monochlorogermane (space group Cmc2_1), at 4 GPa by HSE06+D3 => volume 12.9 Å³ per atom
Ba2BiSbSn (space group Pmmn) by r2SCAN+rVV10 => volume 36.7 Å³ per atom
C12H14N2O4SZn (space group P-1) by r2SCAN+rVV10 => volume 9.4 Å³ per atom
In3Sc4Sn (space group Pmma) by DFT (r2SCAN) => volume 22.4 Å³ per atom
GaMg5Sn4 (space group P4/mmm) by DFT (r2SCAN) => volume 22.5 Å³ per atom
AcRbS4Si (space group P2_1/m) by r2SCAN+rVV10 => volume 27.4 Å³ per atom
HfTiCr4 (space group Pmma) by PET-OMat-S (machine-learned potential) => volume 14.1 Å³ per atom
Cr2Fe3Ge2 (space group R3m) by DFT (r2SCAN) => volume 13.3 Å³ per atom